First-principles data

| formula | space group | functional | remark | result | expt. |
|---|---|---|---|---|---|
| ZnIn2SnSb4 | I-42m | r²SCAN+rVV10 | - | density 5.69 g/cm^3; formation energy ΔEcp relative to the most competing phases 5 meV atom⁻¹; crystal binding energy relative to isolated atoms 2.84 eV/atom | - |
| Si0.93Y0.07O1.96 glass | - | r²SCAN+rVV10 | a learned potential made the glass | density 2.370 g/cm^3; Young modulus 62.375 GPa; mean coordination of the cations 4.089; mean bond distance 1.675 Å; formation energy per atom -3.005 eV/atom | - |
| TiV6Mo3 | P21/m | DFT (r2SCAN) | - | density 7.44 g/cm^3; formation energy ΔEcp relative to the most competing phases 29 meV atom⁻¹; crystal binding energy relative to isolated atoms 5.03 eV/atom; N(EF) 1.03 per eV per atom | - |
| BaIn2I6 | R3 | r²SCAN+rVV10 | - | density 4.50 g/cm^3; formation energy ΔEcp relative to the most competing phases 58 meV atom⁻¹; crystal binding energy relative to isolated atoms 2.84 eV/atom | - |
| Ag3Sb | Fm-3m | DFT (r2SCAN) | - | density 9.36 g/cm^3; formation energy ΔEcp relative to the most competing phases 114 meV atom⁻¹; crystal binding energy relative to isolated atoms 2.67 eV/atom; N(EF) 0.23 per eV per atom | Ag3Sb (dyscrasite): density 9.74 g/cm³ |
| W25Re3GeAs | P4mm | DFT (r2SCAN) | - | density 18.60 g/cm^3; formation energy ΔEcp relative to the most competing phases 48 meV atom⁻¹; crystal binding energy relative to isolated atoms 7.58 eV/atom; N(EF) 0.53 per eV per atom | - |
| Y2NbS5 | Pnnm | r²SCAN+rVV10 | - | density 4.48 g/cm^3; formation energy ΔEcp relative to the most competing phases 97 meV atom⁻¹; crystal binding energy relative to isolated atoms 5.73 eV/atom | - |
| GaW4S8 | F-43m | DFT (r2SCAN) | - | density 7.58 g/cm^3 | - |
| amorphous Zn74Sn26 oxide | - | r²SCAN+rVV10 | a learned potential made the glass | density 6.03 g/cm^3 | - |
| glassy Ta0.46Ti0.44Ni0.1 | - | DFT (r2SCAN) | a learned potential made the glass; some cells are partly ordered | density 10.7 g/cm^3 | - |
| Pr2Cd3Sb4 | Pnma | r²SCAN+rVV10 | - | density 6.62 g/cm^3; formation energy ΔEcp relative to the most competing phases 18 meV atom⁻¹; N(EF) 0.07 per eV per atom | - |
| Sc5Ga3 | C2/m | DFT (r2SCAN) | - | density 4.31 g/cm^3 | - |
| AgIn3Se5 | Cm | r²SCAN+rVV10 | - | density 5.64 g/cm^3; formation energy ΔEcp relative to the most competing phases 26 meV atom⁻¹; crystal binding energy relative to isolated atoms 3.31 eV/atom | - |
| ordered Zn0.5Cd0.5Se0.5Te0.5 | P3m1 | DFT (PBEsol) | - | density 5.682 g/cm^3; mean nearest-neighbour distance 2.540 Å; a-axis length 4.292 Å; c-axis length 7.041 Å; average of the 4 shortest interatomic distances from the Zn site 2.584 Å | - |
| ordered Sr0.25Ca0.75V3O8 | C2/m | hybrid DFT (HSE06) | - | density 3.38 g/cm^3; formation energy ΔEcp relative to the most competing phases 17 meV atom⁻¹ | - |
| Ge0.45Se0.28Sb0.17Te0.1 glass | - | r²SCAN+rVV10 | a learned potential made the glass | density 5.25 g/cm^3 | - |